DFT results

NaSi2N3 (space group Cmc21)
functional: AFQMC on cohesion (with the RPA's size correction)
AFQMC atomization energy per atom: 5.41 eV/atom
proportion of the cohesion energy arising from correlation effects: 37.7 %

BaSrMgTeO6 (space group F-43m)
functional: AFQMC on cohesion (with the RPA's size correction)
AFQMC atomization energy per atom: 4.98 eV/atom
proportion of the cohesion energy arising from correlation effects: 42.7 %

K$_2$P (space group R$\bar{3}$m, #166)
functional: AFQMC on cohesion (with the RPA's size correction)
AFQMC atomization energy per atom: 2.096 eV/atom
proportion of the cohesion energy arising from correlation effects: 59 %